At the r2SCAN with independent particles and HSE06's gap, where absorption reaches 1 per μm level, melilite-type CdGe2OS6Sr2 (at the r2SCAN geometry) (remark: by direct transitions alone, 0.18 eV above the indirect gap) shows a calculated optical bandgap of 3.76 eV. As measured, it has a band gap of 2.95 eV (tetragonal).